First-principles data

[r2SCAN shifted to the HSE06 gap] tetrabasic lead sulfate (Pb5O4(SO4)): long-wavelength limit of the optical refractive index n∞ = 2.13, ε_inf = 4.52, index of refraction at 589 nm = 2.21, zero-frequency electronic birefringence Δn(0) = 0.037, birefringence Δn at 589 nm = 0.042, Vd = 17
[HSE06 hybrid DFT] MoNTi (space group P4/nmm, tetragonal): bulk modulus K = 276 GPa
[r2SCAN+U+rVV10] Br6CdMn2 (space group C2/m, monoclinic): cadmium electric field gradient (Vzz) = 1.08 ×10²¹ V/m², asymmetry parameter η of the Cd EFG tensor = 0.74, manganese electric field gradient (Vzz) = 0.36 ×10²¹ V/m², asymmetry parameter η of the Mn EFG tensor = 0.32, Mn NQCC (absolute value) = 2.86 MHz, highest nuclear quadrupole resonance frequency of manganese = 0.841 MHz
[HSE06 + spin-orbit coupling] AuBaSe3Y (space group Cmcm, orthorhombic), conduction electrons: Seebeck coefficient (1e+18 cm⁻³ doping, 900 K) = -640 μV K⁻¹, Seebeck coefficient (1e+19 cm⁻³ doping, 900 K) = -442 μV K⁻¹, Seebeck coefficient (1e+20 cm⁻³ doping, 900 K) = -250 μV K⁻¹, Seebeck coefficient (1e+21 cm⁻³ doping, 900 K) = -89 μV K⁻¹
[r2SCAN+rVV10] SrP15 (space group P-1), (1-10) surface, ending in P over 2 P (out of 5 P), 2 P, P, 3 P (out of 5 P) and 3 P: change in distance of the outermost P atoms from the slab midplane on relaxation = 0.17 angstrom
[HSE06 hybrid DFT] CS3Sc8Te4 (space group R-3m, rhombohedral): calculated energy gap including spin-orbit interaction = 0.00 eV
[r2SCAN+rVV10] BiS3Sb (space group C2/m, monoclinic): calculated bandgap = 0.91 eV
[r2SCAN+rVV10] CuC4ONH7Cl (space group C2/m, monoclinic): phonon free energy at 50 K = 204 meV atom⁻¹, phonon free energy at 100 K = 203 meV atom⁻¹, phonon free energy at 200 K = 195 meV atom⁻¹, phonon free energy at 298 K = 184 meV atom⁻¹, phonon free energy at 600 K = 127 meV atom⁻¹, phonon free energy at 1000 K = 15 meV atom⁻¹
[r2SCAN+U] Bi6FeNb3O18 (space group P1): me* = 5.50 mₑ
[r2SCAN meta-GGA] AgAlPd4 (space group P4/mmm, tetragonal): avg. Im ε_inter for λ from 800 to 2500 nm = 25
[DFT (PBEsol)] PdIn (space group Pm-3m), Au substituting for Pd, 1 in 16: substitution energy E_sub = 0.92 eV
[r2SCAN+rVV10] Cl7Cs3Os (space group P4/mbm, tetragonal): Néel point = 11 K, mean-field estimate of the ordering temperature = 19 K, TCW = -7.4 K, spin-wave bandwidth = 6.3 meV, fastest spin-wave speed = 3.6 km s⁻¹, lowest spin-wave speed c_min = 1.7 km s⁻¹
[r2SCAN+rVV10] Ru(0001) deposited on BaO(001) (remark: this method failed a lab check: a work of adhesion's change between two substrates): W_sep = 0.95 J/m², Wad (capped at 2γ_metal) = 0.95 J/m², Young's contact angle = 135 deg
[r2SCAN+rVV10] MgSnBi2 (space group I-42d): Mg–Bi nearest-neighbor distance = 2.87 angstrom, Sn–Bi nearest-neighbor distance = 2.91 angstrom
[r2SCAN meta-GGA] Al4CdSSb4 (space group Cm, monoclinic), temperature: 300: lattice thermal conductivity along [001] at 300 K obtained by solving the BTE with r2SCAN force constants = 6.68 W/(m·K)
[r2SCAN meta-GGA] Cu3ScS3 (space group R-3): elastic stiffness C15 = -7.5 GPa
[DFT-LDA] KSrBr3 (space group R-3), neutral Sr vacancy, 30-atom cell, from the pure elements (remark: doubtful: it includes the strain energy of another functional's geometry): formation energy = 7.42 eV
[r2SCAN meta-GGA] B4Ir2Rh3Y2 (space group Fmmm, orthorhombic): elastic stiffness C44 = 75.9 GPa, elastic stiffness C55 = 108 GPa, elastic stiffness C66 = 102 GPa
[r2SCAN+U shifted to the HSE06 gap] Na2AgCeBr6 (space group C2): n at 589 nm along the indicatrix axis 32° from the crystallographic c axis = 1.73, index of refraction at 12° to the a-axis for a wavelength of 589 nm = 1.74, b-axis refractive index at 589 nm = 1.75
[r2SCAN meta-GGA] AuCeGe (space group P6_3mc, hexagonal): calculated energy gap including spin-orbit interaction = 0.00 eV
[r2SCAN+rVV10 with HSE06 band edges] As4GeSe7 (space group P-3m1, trigonal), arsenic vacancy (V_As), 2d position, fractional coordinates 1/3, 2/3, 0.16, growth conditions that best promote this defect: formation energy with the Fermi level at midgap = -0.92 eV
[r2SCAN+rVV10] ZrTi3Se8 (space group R-3m): E_f = -1.35 eV/atom
[HSE06 + spin-orbit coupling] ordered Mg0.25Cd0.25Zn0.5S (space group I-42m, tetragonal), conduction electrons: max. power factor/τ (T = 300 K) = 1.9 ×10¹⁰ W/(m K² s), max. power factor/τ (T = 600 K) = 5.2 ×10¹⁰ W/(m K² s), max. power factor/τ (T = 900 K) = 9.3 ×10¹⁰ W/(m K² s)
[r2SCAN+rVV10 with HSE06 band edges] Au2O10Se3 (space group Cmc2_1, orthorhombic), gold vacancy (V_Au), equilibrated with the crystal's decomposition phases: formation energy in the +1 charge state with the Fermi level at the valence band maximum = 1.83 eV, formation energy in the -1 charge state with the Fermi level at the valence band maximum = 5.63 eV
[r2SCAN meta-GGA] N2Ni3Sr2 (space group Cmce, orthorhombic): volume per atom = 17.3 A^3/atom
[r2SCAN meta-GGA] CaIn4Pt (space group Cmcm, orthorhombic): Pt–In nearest-neighbor distance = 2.71 angstrom, minimum In–In interatomic distance = 3.06 angstrom, Ca–In nearest-neighbor distance = 3.23 angstrom
[r2SCAN meta-GGA] Y3ScGe2C (space group Immm): elastic stiffness C44 = 51.7 GPa, elastic stiffness C55 = 46.8 GPa, elastic stiffness C66 = 61.8 GPa
[r2SCAN+U+rVV10] hexagonal strontium nickelate (space group P6_3/mmc, hexagonal): volumetric mass density = 5.52 g/cm^3, E_compound − E_competing phases = 15 meV atom⁻¹
[r2SCAN meta-GGA] Ag3Pt4 (space group Cm, monoclinic): Bader volume averaged over Pt sites = 17.1 Å3, Bader volume averaged over Ag sites = 14.4 Å3
[r2SCAN0] Au (space group Fm-3m): bulk modulus K = 153 GPa; vs experimental value: bulk modulus 166 GPa (approximate)
[r2SCAN meta-GGA] BaBi2Mo4O16 (space group C2/c, monoclinic): electron density-of-states effective mass = 6.8 mₑ, effective density of states in the conduction band at 300 K = 4.5e+20 cm⁻³, energy separation to the next conduction band = 0.00 eV, effective mass of holes = 2.4 mₑ, density-of-states mass md* for holes = 4.8 mₑ, effective density of states in the valence band at 300 K = 2.7e+20 cm⁻³
[r2SCAN with HSE06 band edges] AgBi4F13 (space group I-4, tetragonal), strontium atom occupying a silver lattice site (Sr_Ag) (remark: further charges may be stable): (+1/0) defect level above the top of the valence band = 4.25 eV, (+1/0) defect level below the bottom of the conduction band = 1.41 eV